DFT results

At the r²SCAN level, hexagonal Co4 Pt1 (P63/mmc) shows a total magnetic moment per atom of 1.56 Bohr magnetons per atom.
At the GGA-PBE level, orthorhombic Cs2GeO3 (caesium metagermanate) (Cmc21) shows a total magnetic moment per atom of 0.00 Bohr magnetons per atom.